Computed values

crystal  symmetry  system  method  remark  result
Eu2BiVO6  Cmc21  151Eu Mössbauer spectrum  DFT-r2SCAN  -  δ_IS (Eu, rel. to EuF3) -9.5 mm/s; e²qQ for Eu 12.85 mm/s; EFG V_zz (Eu) 10.2 ×10²¹ V/m²; η of the EFG at Eu 1
Ca3Ga2As4  Pnnm  -  r2SCAN with spin–orbit coupling  The undoped crystal's own electrons and holes change the coefficient by 10 μV/K or more up to 10¹⁸ per cm³ at 600 K and up to 10¹⁹ at 900 K, and the second set's often at heavier doping and lower temperature too. Those values, of which some even have their sign reversed, hang on the gap, and on giving electrons and holes the same relaxation time. r2SCAN usually makes a gap too narrow. HSE06 gives these bands a gap of 0.77 eV  undoped electrical conductivity over relaxation time at 300 K 2.8e-05 ×10¹⁸ per Ω m s; undoped electrical conductivity over relaxation time at 600 K 0.015 ×10¹⁸ per Ω m s; undoped electrical conductivity over relaxation time at 900 K 0.18 ×10¹⁸ per Ω m s
BaLaAgTe2S  Cmcm  (100) face, top layer BaLaAgTe2S, then BaLaAgTe2S  r2SCAN+rVV10  -  shift of the outer S atoms toward the vacuum, relative to the slab midplane 0.00 angstrom; shift of the outer Ba atoms toward the vacuum, relative to the slab midplane -0.23 angstrom; shift of the outer Te atoms toward the vacuum, relative to the slab midplane 0.08 angstrom; shift of the outer Ag atoms toward the vacuum, relative to the slab midplane -0.43 angstrom; shift of the outer La atoms toward the vacuum, relative to the slab midplane -0.23 angstrom
Cd8S7O  P3m1  -  DFT-PBEsol  -  heat of formation -0.7 eV/atom
Ba2HgS5  Pnma  -  r2SCAN+rVV10 shifted to the HSE06 gap  -  long-wavelength refractive index 2.26; electronic part of the relative permittivity (ε_el) 5.11; real refractive index (589 nm) 2.37; long-wavelength refractive-index anisotropy 0.121; optical birefringence at 589 nm 0.137; direct absorption onset at α = 1 μm⁻¹ 2.83 eV
CaZn2AsN  Cmcm  -  DFT-HSE06  -  calculated E_gap 0.6 eV
EuGa2(SeO3)4  P2/m  -  DFT-r2SCAN  -  saturation magnetization 0.31 T
Mg6TiO8  Fm-3m  -  DFT-r2SCAN  -  average on-site force constant of Mg 177 N/m; average on-site force constant of Ti 408 N/m; average on-site force constant of O 207 N/m